Q: What does LDA give for GeI<sub>6</sub>ScTl in P312?
A: The atomic volume is 37.2 Å³/atom.

Q: What does r2SCAN give for CoNp<sub>3</sub>O<sub>12</sub>Tl<sub>2</sub> in C2/m?
A: The hole effective mass along [010] is 8.6 m_e, the effective mass of holes in a direction inclined at 22° to [101] is 12 m_e and the effective mass of holes in a direction inclined at 10° to [10−1] is 21 m_e.

Task: estimate the TM result for a neutral Ag-on-Al antisite in AgAl<sub>4</sub>Co<sub>2</sub>Ni in Cmmm (relative to the pure elements, supercell of 32 atoms) (remark: doubtful: it includes the strain energy of another functional's geometry).
Answer: formation energy 1.40 eV

Q: What does r2SCAN give for BaSr4In2 in R-3m?
A: The Sr–In nearest-neighbor distance is 3.46 Å and the Ba–Sr nearest-neighbor distance is 3.83 Å.

Q: What does r2SCAN+rVV10 give for Pm-3m Cu<sub>3</sub>Au(100) grown on Fm-3m HfN(100)?
A: The work of separation per unit area is 2.72 J m-2, the closest atomic contact across the interface is 2.12 Å and the contact potential is 2.52 eV.

Task: estimate the r2SCAN result for AlEu<sub>3</sub>Na<sub>3</sub>P<sub>4</sub> in P6<sub>3</sub>mc.
Answer: net spin moment 1.91 Bohr magnetons per atom

Task: estimate the r2SCAN result for AgIr<sub>4</sub>Sc<sub>5</sub> (100) in P4/mmm (top layer Ir<sub>4</sub>Ag, then 5 Sc and, on the other side, top layer 5 Sc, then Ir<sub>4</sub>Ag).
Answer: average surface energy 2.32 J m-2 and average tensile surface stress (τ<sub>11</sub> + τ<sub>22</sub>)/2 1.1 N/m

Task: estimate the r2SCAN+SOC result for electrons in In2Te2S in I41md.
Answer: maximum S²σ/τ at 300 K 14 ×10¹⁰ W/(m K² s), maximum S²σ/τ at 600 K 30 ×10¹⁰ W/(m K² s) and maximum S²σ/τ at 900 K 39 ×10¹⁰ W/(m K² s)

Task: estimate the r2SCAN result for perovskite GdO<sub>3</sub>Ti (100) (top layer 2 O, then Gd).
Answer: μ<sub>loc</sub> (topmost Gd atoms) 6.78 Bohr magnetons and μ<sub>loc</sub> (topmost Ti atoms) 0.47 Bohr magnetons

Task: estimate the HSE06 result for Cd<sub>14</sub>SnTe<sub>16</sub> in I-42m.
Answer: theoretical band gap E<sub>g</sub> 0.66 eV

Q: What does HSE06 give for La incorporated on the Zr sublattice complexed with Y incorporated on the Zr sublattice in zircon-type ZrSiO<sub>4</sub> (remark: shallow levels aren't counted)?
A: The lowest stable q is -2 e.

Task: estimate the HSE06+SOC result for the interface of SiGe (Ge fraction 0.125) with Si, pseudomorphic on Si(001).
Answer: conduction band lineup (Si measured from Si<sub>0.875</sub>Ge<sub>0.125</sub>) -0.0322 eV, valence band lineup (Si<sub>0.875</sub>Ge<sub>0.125</sub> measured from Si) 0.132 eV, theoretical band gap of Si<sub>0.875</sub>Ge<sub>0.125</sub> 1.02 eV and theoretical band gap of Si 1.12 eV